Computed values

## As1 Hf4 Ni1 (No. 124)
SevenNet-0 (machine-learned potential) results
volume of the unit cell (Z = 2): 222.3 Å³
volume per atom: 18.52 Å³

## Cs1 Hg1 Lu1 Te3 (No. 63)
DFT-r2SCAN results
volume of the unit cell: 896.6 Å³
number of atoms in the cell: 24

## Si4 Ta1 Ti2 W1 (No. 25)
DFT-r2SCAN results
volume of the unit cell (8 atoms): 120.3 Å³
volume per atom: 15.04 Å³

## K5 Mn2 O7 Rb1 (No. 7)
PBE+U results
volume of the unit cell (30 atoms): 585.3 Å³

## Bi2 O6 Ti1 Zn1 (No. 99)
HSE06+D3 results
volume of the unit cell (Z = 1): 132.1 Å³

## HfOs2 Laves phase
DFT-PBE results
volume of the unit cell: 201.4 Å³
number of atoms in the cell: 12

## Dy1 Ir1 Si3 (No. 107)
SevenNet-0 (machine-learned potential) results
volume of the unit cell: 172.6 Å³
number of atoms in the cell: 10
volume per atom: 17.26 Å³

## C2 Mg1 Si2 (No. 166)
DFT-HSE06 results
volume of the unit cell (hexagonal axes): 168.2 Å³
number of formula units Z: 3